{"formula": "EuGe2-type CaSi₂", "xc": "WC", "volume of the conventional unit cell (3 atoms) [Å³]": 63.32}
{"formula": "MgBa₅", "sg": "P4/mmm", "xc": "DFT-PBEsol", "unit cell volume [Å³]": 312.9, "number of formula units Z": 1}
{"formula": "InTi₃", "sg": "P4/mmm", "xc": "MACE-MPA-0 (machine-learned potential)", "remark": "doubtful: it relaxed to a cell whose proportions differ from the given one's by over 8%", "unit-cell volume (Z = 1) [Å³]": 73.06, "volume per atom [Å³]": 18.26}
{"formula": "N-phase NbNaO₃", "xc": "DFT-PBEsol", "volume of the conventional unit cell (hexagonal axes, 30 atoms) [Å³]": 358.8}
{"formula": "rock-salt ZnS", "sg": "Fm-3m", "xc": "DFT-PBEsol", "cell volume [Å³]": 126.6, "number of formula units Z": 4, "volume per atom [Å³]": 15.82}
{"formula": "Hf₂Al₂O₇", "sg": "C2/m", "xc": "DFT-r2SCAN", "unit cell volume [Å³]": 271.3, "number of formula units Z": 2}
{"formula": "SnGe₆Si", "sg": "P3m1", "xc": "DFT-PBE", "unit cell volume [Å³]": 200.3, "number of atoms in the cell": 8}
{"formula": "wurtzite-derived BeSiN₂", "xc": "vdW-DF2", "conventional cell volume [Å³]": 139.7, "number of formula units Z": 4}
{"formula": "InRu₂Nb", "sg": "Fm3̄m", "xc": "DFT-PBEsol", "unit cell volume [Å³]": 250.6, "number of formula units Z": 4, "volume per atom [Å³]": 15.66}
{"formula": "CoTi₅Si₂", "sg": "P4̄m2", "xc": "PET-OMat-S (machine-learned potential)", "unit cell volume (Z = 1) [Å³]": 116.6}
{"formula": "Co₁₁TiEu", "sg": "Imm2", "xc": "PBE+U", "volume of the unit cell (26 atoms) [Å³]": 330.5}
{"formula": "Ti4Mn3Fe", "sg": "Im-3m", "xc": "DFT-r2SCAN", "volume of the unit cell [Å³]": 221.0, "number of formula units Z": 2, "volume per atom [Å³]": 13.81}